WSO6 [P4mm] by PET-OMAD-S (machine-learned potential) => cell volume V 95.86 Å³, number of formula units Z 1, volume per atom 11.98 Å³
Zr₃O₄ [I4/mmm, #139] by DFT-PBEsol => unit cell volume (14 atoms) 169.7 Å³